{"compound": "rhombohedral Cs₄Ag₃Cl₃", "space_group": "R3̄m", "method": "vdW-DF-cx", "density [g/cm³]": 4.31, "total density of states (TDOS) at E_F [per eV per atom]": 0.16}
{"compound": "rhombohedral Ba₂LaOsO₆", "space_group": "R3̄", "method": "DFT (r2SCAN)", "density [g/cm³]": 7.35, "E_compound − E_competing phases [meV per atom]": -42, "crystal binding energy relative to isolated atoms [eV atom⁻¹]": 5.99}
{"compound": "orthorhombic RbCoO₂", "space_group": "Pca2₁", "method": "r2SCAN+U", "density [g/cm³]": 4.37, "E_compound − E_competing phases [meV per atom]": 35, "experiment": "RbCoO2 (orthorhombic, Pbca): density = 4.46 g/cm³ (powder, directly measured, not X-ray density)"}
{"compound": "tetragonal Ni₆Ge₂P", "space_group": "I4/mmm", "method": "DFT (r2SCAN)", "density [g/cm³]": 7.69, "E_compound − E_competing phases [meV per atom]": 104, "crystal binding energy relative to isolated atoms [eV atom⁻¹]": 4.62, "total density of states (TDOS) at E_F [per eV per atom]": 0.43}
{"compound": "rhombohedral VF₃", "space_group": "R3̄c", "method": "DFT (PBE)", "density [g/cm³]": 3.30, "E_compound − E_competing phases [meV per atom]": -129, "crystal binding energy relative to isolated atoms [eV atom⁻¹]": 5.09, "total density of states (TDOS) at E_F [per eV per atom]": 0.76, "experiment": "density = 3.363 g/cm³ (292 K), cohesive energy = 5.09 eV per atom (heats of formation)"}
{"compound": "orthorhombic perovskite LaMnO₃", "method": "PBE+U", "density [g/cm³]": 6.27, "experiment": "density = 6600 kg/m³ (298 K, from lattice constants)"}
{"compound": "monoclinic LaBiOS₂", "method": "r2SCAN+rVV10", "density [g/cm³]": 6.22, "E_compound − E_competing phases [meV per atom]": -6, "crystal binding energy relative to isolated atoms [eV atom⁻¹]": 5.14}
{"compound": "monoclinic Na₃VSeS₃", "space_group": "P2₁", "method": "r2SCAN+rVV10", "density [g/cm³]": 2.77, "E_compound − E_competing phases [meV per atom]": 18, "crystal binding energy relative to isolated atoms [eV atom⁻¹]": 3.72}
{"compound": "orthorhombic LaAuZn", "space_group": "Pnma", "method": "DFT (r2SCAN)", "density [g/cm³]": 9.74, "E_compound − E_competing phases [meV per atom]": -22, "crystal binding energy relative to isolated atoms [eV atom⁻¹]": 3.67, "total density of states (TDOS) at E_F [per eV per atom]": 0.50}
{"compound": "triclinic NaCuMn₂F₈", "space_group": "P1̄", "method": "DFT (r2SCAN)", "density [g/cm³]": 3.85, "E_compound − E_competing phases [meV per atom]": 2, "crystal binding energy relative to isolated atoms [eV atom⁻¹]": 4.20}
{"compound": "rhombohedral PdF₃", "space_group": "R3̄", "method": "DFT (r2SCAN)", "density [g/cm³]": 5.28, "E_compound − E_competing phases [meV per atom]": -102, "crystal binding energy relative to isolated atoms [eV atom⁻¹]": 3.17}
{"compound": "cubic Ac₃ThPbAs₃", "space_group": "Pm3̄m", "method": "DFT (r2SCAN)", "density [g/cm³]": 8.40, "E_compound − E_competing phases [meV per atom]": 143, "crystal binding energy relative to isolated atoms [eV atom⁻¹]": 4.83, "total density of states (TDOS) at E_F [per eV per atom]": 0.30}
{"compound": "cristobalite-type BPO4", "space_group": "I-4", "method": "DFT (r2SCAN)", "density [g/cm³]": 2.79, "E_compound − E_competing phases [meV per atom]": -185, "crystal binding energy relative to isolated atoms [eV atom⁻¹]": 5.97, "experiment": "density = 2.804 g/cm³ (tetragonal, X-ray density, grown by chemical transport)"}
{"compound": "CeIrSb", "space_group": "P3m1", "method": "DFT (r2SCAN)", "density [g/cm³]": 10.82, "E_compound − E_competing phases [meV per atom]": 115, "crystal binding energy relative to isolated atoms [eV atom⁻¹]": 5.42, "total density of states (TDOS) at E_F [per eV per atom]": 0.49}
{"compound": "rhombohedral KZn₄P₃", "space_group": "R3̄m", "method": "LAK", "density [g/cm³]": 3.98, "E_compound − E_competing phases [meV per atom]": -11}
{"compound": "tetragonal AgBa₂InO₄", "space_group": "P4/mmm", "method": "r2SCAN+rVV10", "density [g/cm³]": 6.35, "E_compound − E_competing phases [meV per atom]": 28, "crystal binding energy relative to isolated atoms [eV atom⁻¹]": 4.81}
{"compound": "LaReN3", "space_group": "R-3c", "method": "DFT (r2SCAN)", "density [g/cm³]": 9.96, "E_compound − E_competing phases [meV per atom]": -92, "crystal binding energy relative to isolated atoms [eV atom⁻¹]": 6.11, "total density of states (TDOS) at E_F [per eV per atom]": 0.21}
{"compound": "NH4NbCl3", "space_group": "P21/m", "method": "r2SCAN+rVV10", "density [g/cm³]": 2.83, "E_compound − E_competing phases [meV per atom]": 88, "crystal binding energy relative to isolated atoms [eV atom⁻¹]": 3.67}
{"compound": "triclinic KAl₂S₂I₃", "space_group": "P1̄", "method": "DFT (PBE)", "density [g/cm³]": 2.27, "E_compound − E_competing phases [meV per atom]": 21, "crystal binding energy relative to isolated atoms [eV atom⁻¹]": 3.28}
{"compound": "triclinic Rb₂CrSnCl₆", "space_group": "P1̄", "method": "r2SCAN+rVV10", "density [g/cm³]": 3.35, "crystal binding energy relative to isolated atoms [eV atom⁻¹]": 3.43}
{"compound": "tetragonal YZrSb", "space_group": "I4/mmm", "method": "DFT (r2SCAN)", "density [g/cm³]": 6.57, "E_compound − E_competing phases [meV per atom]": 15, "crystal binding energy relative to isolated atoms [eV atom⁻¹]": 5.06, "total density of states (TDOS) at E_F [per eV per atom]": 0.92}
{"compound": "half-Heusler HfIrAs", "space_group": "F4̄3m", "method": "r2SCAN+rVV10", "density [g/cm³]": 13.17, "E_compound − E_competing phases [meV per atom]": -22, "crystal binding energy relative to isolated atoms [eV atom⁻¹]": 6.77, "total density of states (TDOS) at E_F [per eV per atom]": 0.00}
{"compound": "tetragonal CuPd₂VS₄", "space_group": "P4̄2m", "method": "DFT (r2SCAN)", "density [g/cm³]": 4.38, "E_compound − E_competing phases [meV per atom]": 114, "crystal binding energy relative to isolated atoms [eV atom⁻¹]": 4.16, "total density of states (TDOS) at E_F [per eV per atom]": 0.93}
{"compound": "orthorhombic ordered Rb₀.₅K₀.₅I₀.₅Br₀.₅", "space_group": "Pmmn", "method": "DFT (PBE)", "density [g/cm³]": 2.50, "E_compound − E_competing phases [meV per atom]": 48, "crystal binding energy relative to isolated atoms [eV atom⁻¹]": 2.68}
{"compound": "pilsenite (Bi₄Te₃)", "space_group": "R3̄m", "method": "rev-vdW-DF2", "density [g/cm³]": 8.34, "total density of states (TDOS) at E_F [per eV per atom]": 0.05, "experiment": "density = 8.45 g/cm³ (pilsenite)"}
{"compound": "CaMnN2", "space_group": "R-3m", "method": "DFT (r2SCAN)", "density [g/cm³]": 4.72, "E_compound − E_competing phases [meV per atom]": 21, "crystal binding energy relative to isolated atoms [eV atom⁻¹]": 4.58}
{"compound": "double perovskite Sr₂CuIrO₆", "method": "DFT (r2SCAN)", "density [g/cm³]": 7.14}
{"compound": "CsUTaO6", "space_group": "Imma", "method": "DFT (r2SCAN)", "density [g/cm³]": 6.83, "E_compound − E_competing phases [meV per atom]": -18, "crystal binding energy relative to isolated atoms [eV atom⁻¹]": 6.55}
{"compound": "monoclinic Sr₂GeS₄", "space_group": "P2₁", "method": "r2SCAN+rVV10", "density [g/cm³]": 3.57, "E_compound − E_competing phases [meV per atom]": -50, "crystal binding energy relative to isolated atoms [eV atom⁻¹]": 4.55, "experiment": "Sr2GeS4 (monoclinic, P21/m): density = 3.56 g/cm³ (calculated from X-ray cell)"}
{"compound": "hexagonal Nb₂BSb", "space_group": "P6₃/mmc", "method": "DFT (r2SCAN)", "density [g/cm³]": 8.01, "E_compound − E_competing phases [meV per atom]": 76, "crystal binding energy relative to isolated atoms [eV atom⁻¹]": 5.93, "total density of states (TDOS) at E_F [per eV per atom]": 0.32}
{"compound": "orthorhombic LiHgI", "space_group": "Cmcm", "method": "r2SCAN+rVV10", "density [g/cm³]": 6.79, "crystal binding energy relative to isolated atoms [eV atom⁻¹]": 2.13, "total density of states (TDOS) at E_F [per eV per atom]": 0.07}
{"compound": "tetragonal LiTlO₂", "space_group": "I4₁/amd", "method": "DFT (r2SCAN)", "density [g/cm³]": 8.46, "crystal binding energy relative to isolated atoms [eV atom⁻¹]": 3.57}